First-principles data

tetragonal Pd6InSn intermetallic (P4/mmm, No. 123) by r²SCAN → smallest palladium–palladium separation d_min 2.82 Å, distance between the nearest palladium and tin atoms 2.82 Å, distance between the nearest palladium and indium atoms 2.83 Å
α-Si3N4, point defect P_N, crystallographic site 6c, frac. coords. [0.0, 0.69, 0.04] by DD-RSH-CAM (remark: further charges may be stable) → transition level (3+/4+) above E_v 0.21 eV, transition level (3+/4+) below E_c 7.08 eV, triple donor level (2+/3+) above E_v 0.27 eV, triple donor level (2+/3+) below E_c 7.02 eV, double donor level (+/2+) above E_v 1.20 eV, double donor level (+/2+) below E_c 6.10 eV
orthorhombic scandium telluride Sc2Te3 (Immm, No. 71) by r2SCAN+rVV10 → energy above the convex hull 36 meV/atom, cohesive energy 4.59 eV per atom, density 5.24 g/cm^3, SOC-corrected formation energy -1.397 eV per atom [observed: Sc2Te3 (hexagonal): density 5.29 g/cm³ (298 K); Sc2Te3 (phase not stated): cohesive energy 4.38 eV per atom (heats of formation)]
hexagonal Ba3Rh(CN)3 (0001) surface (P6_3/m, No. 176), terminated by Ba3Rh(CN)3 over Ba3Rh(CN)3, from the bulk band edges by HSE → surface electron affinity 1.51 eV
ScTiSnN (P63mc), neutral N vacancy, 32-atom cell, from the pure elements by PET-OMat-S (machine-learned potential) → defect formation enthalpy ΔH_f 4.35 eV
Na4RuH6 (R-3c) by r²SCAN → energy above the convex hull 0.0 meV/atom, cohesive energy 2.59 eV per atom, density 2.49 g/cm^3
tetragonal La2Sc2Ge2N (I4/mmm, No. 139) by PET-OMat-S (machine-learned potential) → elastic stiffness coefficient c44 31.57 GPa, ν_VRH 0.242, polycrystalline longitudinal elastic wave velocity v_l 4.894 km/s, polycrystalline transverse sound velocity 2.856 km/s, Debye temperature from elastic wave velocities 334.9 K
orthorhombic strontium calcium telluride SrCa2Te3 (Immm, No. 71), point defect V_Te, 4j, frac. coords. 0.5 0 0.17 by DD-RSH-CAM (remark: further charges may be stable) → double donor level (+/2+) above E_v 1.45 eV, double donor level (+/2+) below E_c 1.31 eV, donor level (0/+) above E_v 2.26 eV, donor level (0/+) below E_c 0.51 eV
tetragonal SnO2(100) with a monoclinic Ba3P14(010) overlayer, fit 2 by r2SCAN+rVV10 → ideal work of separation 0.740 J/m^2, shortest nearest-neighbor distance across the interface 2.61 Å, interfacial dipole shift -0.972 eV
Sr3GaN3 (P63/m), at 600 K by r²SCAN → ω at 50% κ_ph accumulation 54 cm^-1, ω at 90% κ_ph accumulation 125 cm^-1
orthorhombic Zr4C2As (Cmcm, No. 63) by r²SCAN → interband ε_2 averaged over 800–2500 nm 31
inverse spinel CuGa2O4 (Imma) by r2SCAN shifted to the HSE06 gap → n(0) 1.98, ε_∞ 3.91, real refractive index (589 nm) 2.04, long-wavelength refractive-index anisotropy 0.086, optical birefringence at 589 nm 0.098, Abbe number V_d 19
diamond (C), As_C–Si_C complex by r²SCAN → transition level (-/+) above E_v 3.95 eV
tetragonal calcium palladium copper germanide CaPdCuGe2 (I-4m2, No. 119) by r²SCAN → plasma frequency 5.64 eV, rms electron group velocity at E_F 7.04 ×10⁵ m/s, ρ_0 × λ 11.7 ×10⁻¹⁶ Ω m², plasma frequency along the direction where it is lowest 5.29 eV, maximum Drude plasma frequency 6.27 eV, ρλ along the most favorable axis 10.5 ×10⁻¹⁶ Ω m²
orthorhombic yttrium iridium selenide Y7Ir2Se2 (Imm2, No. 44) by r²SCAN → E_form -1.16 eV per atom
monoclinic Cu2B2SeS3 (C2, No. 5), point defect Mg_Cu, at the chemical potential limit most favorable to the defect by r2SCAN with HSE06 band edges → ΔH_f (E_F = E_VBM + E_g/2) 1.75 eV
rhombohedral AlF3(01-12) with a fcc Ag(111) overlayer by r2SCAN+rVV10 (remark: this method failed a lab check: work of separation) → ideal work of separation 0.358 J/m^2
Ag2CO3 (P21/m), +2.25% shear strain between [001] and [010] by r2SCAN+rVV10+SOC → computed min. direct gap 1.536 eV
rhombohedral titanium carbide Ti2C (R-3m, No. 166) by r²SCAN → average volume per atom 13.2 Å³ per atom
Ac2Ni2In (Cmmm) by r²SCAN → actinium 6d density of states at the Fermi energy per eV per actinium atom 0.57, actinium 5f density of states at the Fermi energy per eV per actinium atom 0.12, nickel 3d density of states at the Fermi energy per eV per nickel atom 0.46, indium 5s density of states at the Fermi energy per eV per indium atom 0.037, indium 5p density of states at the Fermi energy per eV per indium atom 0.53
orthorhombic barium calcium magnesium telluride BaCa2MgTe4 (Cmcm, No. 63) by r2SCAN+rVV10 → EFG tensor eigenvalue V_zz for Ba -3.98 ×10²¹ V/m², (V_xx − V_yy)/V_zz at the Ba site 0.22, Ba quadrupolar coupling constant C_Q (absolute value) 22.7 MHz, highest Ba NQR frequency 11.5 MHz, EFG tensor eigenvalue V_zz for Ca 0.95 ×10²¹ V/m², (V_xx − V_yy)/V_zz at the Ca site 0.22
SrCaMnTiO6 (P21) by r2SCAN+U → average spin moment per Mn atom including induced moments 3 μB
triclinic silver chromium chloride Ag2CrCl6 (P-1, No. 2) by r2SCAN+rVV10 (remark: the magnetic order is undecided) → net magnetic moment μ 0.00 Bohr magnetons per atom
orthorhombic strontium tin selenide SrSn2Se4 (Fdd2, No. 43) by HSE06+D3 (remark: it relaxed far from the starting structure) → computed E_g 1.82 eV